First-principles data

Au3HfTe4 [No. 215] by r²SCAN+rVV10 -> mass that the first step takes up as O2 1.3 %
NaCuIn2Te4 [I-4] by r²SCAN+rVV10 -> mass that the first step takes up as O2 2.3 %